Compound  Space group  System  Theory  Remark  Result
ordered Zr<sub>0.5</sub>Ti<sub>1.5</sub>Cu  P4mm, tetragonal  (100) surface, terminated by half a plane of Ti<sub>2</sub>Cu, with ZrTiCu beneath  DFT (r2SCAN)  -  surface energy 2.20 J/m2
Ga<sub>2</sub>SrGe<sub>2</sub>  P-3m1, trigonal  -  WC  without LO-TO splitting  top zone-centre optical mode 225 1/cm
Ru<sub>3</sub>Sr<sub>2</sub>O<sub>10</sub>  P-1, triclinic  -  hybrid DFT (HSE06)  -  calculated bandgap 1.20 eV
PbSn<sub>4</sub>GeSi<sub>2</sub>  Cm, monoclinic  -  BEEF-vdW  -  near-Fermi-level density of states (DOS, window half-width ≈ 0.2 eV) 0.137 states/eV per atom
CoY  Cmcm, orthorhombic  -  DFT (PBEsol)  -  transverse sound velocity v<sub>t</sub> of the polycrystalline aggregate 2.200 km/s; Debye temperature from elastic constants 274.0 K
HfMnSi  Pnma  -  DFT (r2SCAN)  -  −ΔE<sub>rxn</sub> for N<sub>2</sub> uptake 4.77 eV per molecule; first-step gravimetric N<sub>2</sub> capacity 3.8 %
Al<sub>5</sub>Co<sub>2</sub>Ta  I4/mmm, tetragonal  -  HISS  -  atomic volume 13.3 Å³ per atom
NiTiSb  F-43m, cubic  -  DFT (r2SCAN)  -  enthalpy of formation -0.56 eV/atom
Pd<sub>5</sub>Pt<sub>2</sub>Fe<sub>2</sub>Mn  P4/mmm, tetragonal  -  MACE-MPA-0 (machine-learned potential)  -  elastic modulus C<sub>44</sub> 91.61 GPa; ν<sub>H</sub> 0.334; longitudinal acoustic velocity (polycrystalline average) 4.724 km/s; transverse sound velocity v<sub>t</sub> of the polycrystalline aggregate 2.357 km/s; Debye temperature from elastic constants 320.7 K
CsNiRuBr6  P312  -  r2SCAN+U+rVV10  -  bromine electric field gradient (V<sub>zz</sub>) -28.7 ×10²¹ V/m²; Br quadrupolar asymmetry parameter η<sub>Q</sub> 0.85; absolute value of eQV_zz/h at the bromine nucleus 214 MHz; highest pure quadrupole resonance frequency of bromine 119 MHz
HgCs<sub>2</sub>Se<sub>2</sub>  Pbam, orthorhombic  n-type carriers  HSE06 + SOC  -  maximum S²σ/τ at room temperature 6.6 ×10¹⁰ W/(m K² s); maximum S²σ/τ at 600 K 15 ×10¹⁰ W/(m K² s); maximum S²σ/τ at 900 K 24 ×10¹⁰ W/(m K² s)
MoSeS<sub>3</sub>Cl  P-1, triclinic  -  r2SCAN+rVV10  -  molybdenum electric field gradient (V<sub>zz</sub>) 3.67 ×10²¹ V/m²; Mo quadrupolar asymmetry parameter η<sub>Q</sub> 0.66; absolute value of eQV_zz/h at the molybdenum nucleus 1.95 MHz; highest pure quadrupole resonance frequency of molybdenum 0.546 MHz; selenium electric field gradient (V<sub>zz</sub>) 52.2 ×10²¹ V/m²; Se quadrupolar asymmetry parameter η<sub>Q</sub> 0.00
Sm2SCl4  C2/c  -  DFT (r2SCAN)  -  average self-force constant of Sm 129 N/m; average self-force constant of S 126 N/m; average self-force constant of Cl 65 N/m
CdZnSi2SbP3  P1  at 4 GPa  DFT (r2SCAN)  -  calculated direct gap E<sub>g</sub>,dir 1.163 eV
CdRb<sub>2</sub>CsBr<sub>5</sub>  I4/mcm, tetragonal  -  r2SCAN+rVV10  -  cesium electric field gradient (V<sub>zz</sub>) -2.87 ×10²¹ V/m²; Cs quadrupolar asymmetry parameter η<sub>Q</sub> 0.00; absolute value of eQV_zz/h at the cesium nucleus 0.238 MHz; highest pure quadrupole resonance frequency of cesium 0.051 MHz; rubidium electric field gradient (V<sub>zz</sub>) -3.69 ×10²¹ V/m²; Rb quadrupolar asymmetry parameter η<sub>Q</sub> 0.17
HfCu<sub>2</sub>S<sub>3</sub>  C2/m, monoclinic  -  DFT (r2SCAN)  -  calculated bandgap 0.80 eV